[r2SCAN+U+rVV10] Cl8Fe3 (P-3): net magnetic moment = 6.00 μB/formula unit
[vdW-DF-cx] CsK2RhO2 (I4/mmm) (remark: another spin order may be lower): net magnetic moment = 2.00 μB/formula unit
[DFT (r2SCAN)] Ga2H4K3MnO10 (P1): net magnetic moment = 0.00 μB/formula unit
[r2SCAN+U] MnO8V4Zn (I-4): net magnetic moment = 5.00 μB/formula unit
[DFT (r2SCAN)] O8Ru2Sr (I-4): net magnetic moment = 2.00 μB/formula unit
[hybrid DFT (HSE06)] PSc2Tl (R-3m): net magnetic moment = 0.00 μB/formula unit
[DFT (r2SCAN)] Mg2PdO4 (P4122): net magnetic moment = 0.00 μB/formula unit
[DFT (r2SCAN)] GaS (Pnma): net magnetic moment = 0.00 μB/formula unit
[r2SCAN+rVV10] AcAgPo2 (R-3m): net magnetic moment = 0.00 μB/formula unit
[r2SCAN+U] MgO2V (I41/amd): net magnetic moment = 0.00 μB/formula unit
[HSE06+D3] BrI2OTa (C2/m): net magnetic moment = 0.00 μB/formula unit
[DFT (r2SCAN)] BaFe6Pt2Sb24Yb (R-3): net magnetic moment = 0.00 μB/formula unit
[r2SCAN+rVV10] Bi2Mn2Pd (P3m1): net magnetic moment = 8.23 μB/formula unit
[DFT (r2SCAN)] CuNbSi (P-62m): net magnetic moment = 0.00 μB/formula unit
[r2SCAN+U] CsO25P6Si2Ti3 (C2/c): net magnetic moment = 1.00 μB/formula unit
[DFT (r2SCAN)] RaCaPb2F8 (I-4m2): net magnetic moment = 0.00 μB/formula unit